Computed values

When EuCd2Sb2 [P-3m1] is calculated with PBEsol, the unit cell volume (5 atoms) is 142.1 Å³ and the volume per atom is 28.41 Å³.
When Cu2Ge2MoTe5 [P-1] is calculated with r2SCAN+rVV10, the unit cell volume is 1012 Å³ and the number of formula units Z is 4.
We ran r2SCAN+D3(BJ) on VSn2TaSe8 [P2/m] and found that its cell volume V is 291.0 Å³, its number of formula units Z is 1 and its volume per atom is 24.25 Å³.
We ran r2SCAN+rVV10 on Ag3Hg2In3Te8 [P-4] and found that its unit cell volume (16 atoms) is 540.2 Å³.
We ran PBEsol on α-Mg3Bi2 [P-3m1] and found that its unit-cell volume (Z = 1) is 138.0 Å³.
We ran r2SCAN+rVV10 on C2H4N6O [Pnn2] and found that its cell volume V is 494.0 Å³, its number of formula units Z is 4 and its volume per atom is 9.500 Å³.
When Sr2Ru2Si2C [C2/m] is calculated with r2SCAN, the unit cell volume (Z = 2) is 278.9 Å³.
We ran PBEsol on AuAsTe2 [P3m1] and found that its conventional cell volume (Z = 1) is 122.2 Å³.
We ran r2SCAN+D3(BJ)-ATM+SOC on C2H6Hg [P21/c] and found that its conventional cell volume (Z = 2) is 194.4 Å³ and its volume per atom is 10.80 Å³.
We ran r2SCAN on Mg2Ta3WN6 [P6_3/mcm] and found that its unit cell volume is 243.4 Å³ and its number of atoms in the cell is 24.
When ZrNbN2 [P4/mmm] is calculated with r2SCAN+rVV10, the unit cell volume (Z = 1) is 45.24 Å³.
We ran PBEsol on LaCdPS [R-3m] and found that its volume of the conventional unit cell (hexagonal axes) is 574.9 Å³ and its number of formula units Z is 6.